DFT results

P6₃/mmc PtSb (10-10)/P2₁3 RuSi (110) stack
functional: r2SCAN+rVV10
shortest interatomic distance across the interface: 2.37 Å
interfacial dipole: -0.52 eV

Pm-3m PrMg (100)/I-42m Cu₂ZnGeSe₄ (001) stack
functional: r2SCAN+rVV10
shortest interatomic distance across the interface: 2.91 Å
interfacial dipole: -2.25 eV

I4/mmm In (101)/Pnma ThSe₂ (001) stack
functional: r2SCAN+rVV10
shortest interatomic distance across the interface: 2.77 Å
interfacial dipole: -0.177 eV

P4₂/mnm MoO₂ (100)/P6₃/m AcBr₃ (10-10) stack
functional: r2SCAN+rVV10
shortest interatomic distance across the interface: 2.61 Å
interfacial dipole: 0.22 eV

Pm-3m TiRu (110)/C2/m Al₂O₃ (100) stack
functional: r2SCAN+rVV10
shortest interatomic distance across the interface: 2.19 Å
interfacial dipole: 1.35 eV

Fm-3m Au (100)/R-3m NaTlO₂ (10-14) stack
functional: r2SCAN+rVV10
shortest interatomic distance across the interface: 2.33 Å
interfacial dipole: 1.02 eV

P4/mbm V₃B₂ (110)/Ia-3 Lu₂O₃ (110) stack
functional: r2SCAN+rVV10
shortest interatomic distance across the interface: 1.99 Å
interfacial dipole: 3.32 eV

P6₃/mmc MnAs (10-11)/P4₁2₁2 SiO₂ (001) stack
functional: r2SCAN+rVV10
shortest interatomic distance across the interface: 1.86 Å
interfacial dipole: -3.33 eV